First-principles data

Fe-langasite Ba3Fe3Si2TaO14, 120-degree spin ordering by hybrid DFT (HSE06) -> theoretical band gap 4.2 eV
CaY2O4 in #227 by PBE0 -> theoretical band gap 6.5 eV
ZnSnO3 in #155 by hybrid DFT (HSE06) -> theoretical band gap 3.0 eV [experimental value: ZnSnO3 (phase not stated): band gap = 3.5 eV (1e+20 carriers per cm³)]
SrCaMn4Ge4 in #65 by HSEsol -> theoretical band gap 0.0 eV
CaAgAl4Ge2 in #166 by BEEF-vdW -> theoretical band gap 0.0 eV
Na2WS4 in Fd-3m by hybrid DFT (HSE06) -> theoretical band gap 2.6 eV
Cs4TlPb2BiF12 in #148 by PBE0 -> theoretical band gap 5.3 eV
CuSc2B4O10 in P21/c by hybrid DFT (HSE06) -> theoretical band gap 4.1 eV